Calculated properties

## Mg₂NiRhGe₂ (space group Ibam)
r²SCAN results
colour CIELAB (L*): 75
colour CIELAB (a*): -5
colour CIELAB (b*): 12
colour CIELAB (C*): 13

## TiTa₃Cr₈ (space group R3m)
r²SCAN results
colour CIELAB (L*): 85
colour CIELAB (a*): -1
colour CIELAB (b*): 1
colour CIELAB (C*): 2

## CuAu₂Al₂ (space group Pmmn)
r²SCAN results
colour CIELAB (L*): 83
colour CIELAB (a*): 6
colour CIELAB (b*): 18
colour CIELAB (C*): 19

## Mg₄Ag₃Zn₂ (space group C2/m)
r²SCAN results
colour CIELAB (L*): 91
colour CIELAB (a*): -1
colour CIELAB (b*): 0.00
colour CIELAB (C*): 1

## Sc3RhAu2 (space group P4/mmm)
r²SCAN results
colour CIELAB (L*): 67
colour CIELAB (a*): 10
colour CIELAB (b*): 13
colour CIELAB (C*): 17

## Ti4NbMn (space group C2/m)
r²SCAN results
colour CIELAB (L*): 80
colour CIELAB (a*): 0.00
colour CIELAB (b*): -1
colour CIELAB (C*): 1

## HfNiPdZn (space group I4̄m2)
r²SCAN results
colour CIELAB (L*): 78
colour CIELAB (a*): 2
colour CIELAB (b*): 1
colour CIELAB (C*): 3

## Cu₂AuZn₂ (space group C2/m)
r²SCAN results
colour CIELAB (L*): 87
colour CIELAB (a*): 11
colour CIELAB (b*): 14
colour CIELAB (C*): 18

## diyttrium carbide (space group P3̄m1)
r²SCAN+rVV10 results
colour CIELAB (L*): 63
colour CIELAB (a*): -4
colour CIELAB (b*): 2
colour CIELAB (C*): 4

## Sr₆PdAu₅ (space group Cmmm)
r²SCAN results
colour CIELAB (L*): 73
colour CIELAB (a*): -2
colour CIELAB (b*): 5
colour CIELAB (C*): 6

## Ca₂Au₇Zn₂ (space group C2/m)
r²SCAN results
colour CIELAB (L*): 88
colour CIELAB (a*): -4
colour CIELAB (b*): 11
colour CIELAB (C*): 12

## MgHfAuZn (space group F4̄3m)
r²SCAN results
colour CIELAB (L*): 74
colour CIELAB (a*): 7
colour CIELAB (b*): 6
colour CIELAB (C*): 9